Calculations on Nb5Ti2HfSe12 (space group P321) (double counting: fixed, bands: r2scan, kelvin: 600) with r2SCAN+DMFT at 600 K with a fixed double counting, paramagnetic yield an E_g (DMFT, paramagnetic) of 0.0 eV, a largest dynamically screened local magnetic moment along a single axis in the paramagnetic phase (DMFT) of 0.77 μB and a largest unscreened (instantaneous) local moment along one axis within DMFT of 1.67 μB.
With r2SCAN meta-GGA, we obtain for Cs6Al4O8(O2) (space group Imm2) a G-modulus of 10 GPa and a modulus of elasticity of 27 GPa.
Calculations on Mg3SrGe2 (space group C2/m) with r2SCAN meta-GGA yield an average Sr Bader charge of 1.37 e, an average Mg Bader charge of 1.43 e and an average Ge Bader charge of -2.83 e.
With DFT (PBEsol), we obtain for LiMgPdPb (space group F-43m) a ΔH_f of -0.45 eV atom⁻¹.
Calculations on V(110) bonded to Ti2N(110) with r2SCAN+rVV10 yield an interface separation energy of 4.15 J/m2, an adhesion work (no more than twice the surface energy of the metal) of 4.15 J/m2, a Young contact angle θ_Y of 65 degrees and an interfacial spacing d of 1.21 Å.
With r2SCAN+rVV10, we obtain for a TaSi2(10-10) [P6_422]/Ce2N2Se(01-11) [P-3m1] stack a minimum atom–atom distance between film and substrate of 1.77 Å and an interface dipole of -0.09 eV.
Calculations on Zn2Ag2Ca (space group I4/mmm) with r2SCAN meta-GGA yield an EFG tensor eigenvalue V_zz for Ca of 1.39 ×10²¹ V/m², a Ca-site field-gradient asymmetry parameter of 0.00, an abs(C_Q) for Ca of 1.37 MHz and a highest pure quadrupole resonance frequency of calcium of 0.293 MHz.
With DFT (PBEsol), we obtain for Sn2ZnY (space group P4/nmm) (biaxially strained by +1% in the (001) plane, cell otherwise fixed) an electronic density of states near the Fermi level (within about 0.2 eV) of 0.419 states/eV per atom, an E_strain of 2.315 meV atom⁻¹ and a mean in-plane stress σ_∥ (positive = tensile) of 1.649 GPa.
With HSE06 hybrid DFT, we obtain for C7H6CdN4S2 (space group P2_1/c) a computed smallest valence-to-conduction band separation at the same k-point of 3.71 eV and a computed band gap with SOC of 3.65 eV.
Calculations on HfO2(111) [Fm-3m] contacted by TbMg(111) [Pm-3m] with r2SCAN+rVV10 with HSE06 band edges (remark: this method failed a lab check: a barrier's change between two metals on one substrate; 4f levels left out) yield a Schottky barrier height for electrons of 0.890 eV and a Schottky barrier height for holes of 4.54 eV.
Calculations on Ga2Co2Cr3 (space group R3m) with r2SCAN meta-GGA yield a Ga 4p electron count per atom (filled states) of 2.5 and a centre of gravity of the occupied Ga 4p states with respect to the Fermi energy of -3.80 eV.
Calculations on Au3CuTi4 (space group Pmm2) with DFT-LDA yield a crystallographic density D_x of 11.62 g/cm3, an E_compound − E_competing phases of 55 meV atom⁻¹ and a density of states at the Fermi level of 0.96 per eV per atom.
Calculations on an Y2C(10-14) [R-3m]/BiOI(001) [P4/nmm] stack with r2SCAN+rVV10 (remark: this method failed a lab check: work of separation) yield a work of separation per unit area of 0.896 J/m2.
With r2SCAN meta-GGA, we obtain for Mg2HfPt (space group F-43m) an average volume per atom of 17.7 Å^3/atom.
With r2SCAN meta-GGA, we obtain for Al5Bi3S12 (space group Ia-3d) a root-mean-square displacement of Bi along one axis at 298 K of 0.143 Å, a root-mean-square displacement of Al along one axis at 298 K of 0.093 Å and a root-mean-square displacement of S along one axis at 298 K of 0.091 Å.
Calculations on GaFe2Zr2 (space group P4/mbm) with r2SCAN meta-GGA yield an incompressibility of 114 GPa.
With r2SCAN+rVV10, we obtain for PaCaCl6 (space group C2/m) a valence band edge splitting ΔE_v between spin channels of 2.93 eV and an opposite-spin conduction band edge above the CBM of 0.45 eV.
Calculations on Mo3Ni2O8 (space group P6_3mc) with r2SCAN+U yield a u_rms,∥c(Ni, 298 K) of 0.064 Å, a root-mean-square displacement of nickel perpendicular to the c axis at 298 K of 0.072 Å, a u_rms,∥c(Mo, 298 K) of 0.060 Å, a root-mean-square displacement of molybdenum perpendicular to the c axis at 298 K of 0.053 Å, a u_rms,∥c(O, 298 K) of 0.073 Å and a root-mean-square displacement of oxygen perpendicular to the c axis at 298 K of 0.070 Å.
With r2SCAN meta-GGA, we obtain for Ca2Pd3Ga2 (space group C2/m) a bulk resistivity times mean free path along the axis where the product is largest of 25.7 ×10⁻¹⁶ Ω m².
Calculations on NpPa6N12 (space group R-3) (at a temperature of 600 K) with r2SCAN meta-GGA yield a κ_L along a of 4.5 W/(m·K), a lattice thermal conductivity κ_l in the b direction of 4.5 W/(m·K) and a lattice thermal conductivity along the c axis of 4.9 W/(m·K).
With GW (G0W0@r2SCAN), we obtain for TaLi5O5 (space group C2/c) a computed band gap of 6.39 eV.
With r2SCAN meta-GGA, we obtain for MgAu8In2 (space group Immm) (remark: metallic, and in good metals electrons carry most of the heat) a Pugh's ratio B/G of 6.28, a longitudinal sound velocity v_L of 3.10 km/s, a transverse wave speed c_T of 1.12 km/s, a mean sound velocity v_m of 1.27 km/s, a Debye temperature θ_D of 142 K and a theoretical minimum κ_L of 0.42 W/(m·K).
With r2SCAN+D3(BJ), we obtain for LuNaAs2O7 (space group C2) (lattice fixed to that of NaScAs2O7) an average electronic part of the relative permittivity of 3.025 and a mean long-wavelength refractive index of 1.739.
With r2SCAN+rVV10, we obtain for I4/mmm In(001) on I41md NbP(001), fit 2 a minimum atom–atom distance between film and substrate of 2.97 Å.